First-principles data

Compound & Space group & Method & Reflectance (450 nm) [%] & Reflectance (550 nm) [%] & Reflectance (633 nm) [%] & Reflectance (650 nm) [%] \\
\hline
hexagonal MnRhZn6 & P-6m2 & r²SCAN & 51 & 49 & 51 & 51 \\
Y5Tl3 & P63/mcm & r²SCAN & 42 & 49 & 54 & 52 \\
tetragonal CoNiZn2 & I4/mmm & r²SCAN & 43 & 58 & 62 & 62 \\
monoclinic Sc6AsP3S2 & C2/m & r²SCAN & 36 & 32 & 30 & 30 \\
rhombohedral Mn2AuC & R-3m & r²SCAN & 47 & 51 & 59 & 58 \\
tetragonal Mg2Zr2Ag & I4/mmm & r²SCAN & 65 & 59 & 66 & 66 \\
tetragonal SrMnFeP2 & I-4m2 & r²SCAN & 34 & 41 & 42 & 43 \\
tetragonal YNi2GeSi & I4mm & r²SCAN & 39 & 37 & 44 & 46 \\
cubic Ag7Ge & Fm-3m & r²SCAN & 77 & 81 & 84 & 84 \\
RhRuTe4 & P21/c & r²SCAN & 48 & 50 & 47 & 47 \\
orthorhombic Sr2Pd5Cu5 & Pmmm & r²SCAN & 48 & 50 & 55 & 56 \\
hexagonal Sc3PdCu2Al3 & P-62m & r²SCAN & 54 & 55 & 56 & 56 \\
La2IrZn5 & Cmcm & r²SCAN & 54 & 59 & 63 & 63 \\
NbPdZn2 & P4/mmm & r²SCAN & 48 & 42 & 57 & 58 \\
hexagonal Y2Zn2Te & P-6m2 & r²SCAN & 31 & 25 & 30 & 32 \\
tetragonal Hf3Rh & P4/mmm & r²SCAN & 50 & 57 & 57 & 57 \\
rhombohedral SnBiAs2 & R-3m & r2SCAN+rVV10 & 87 & 85 & 84 & 83 \\
tetragonal La3ZnIn2 & P4/mmm & r²SCAN & 57 & 63 & 58 & 57 \\
La2RhAs2 & P63/mmc & r2SCAN+rVV10 & 31 & 36 & 38 & 38 \\
tetragonal Y5Sb4Te & I4/m & r2SCAN+rVV10 & 37 & 38 & 37 & 37 \\
monoclinic Y4GeTe4 & C2/m & r2SCAN+rVV10 & 34 & 35 & 36 & 37 \\
Y3NiPd2 & P21/m & r²SCAN & 48 & 53 & 55 & 55 \\
DyRu2SiC & Cmcm & r²SCAN & 45 & 49 & 49 & 49 \\
rhombohedral Mg3Rh3Bi & R-3m & r²SCAN & 52 & 61 & 59 & 58 \\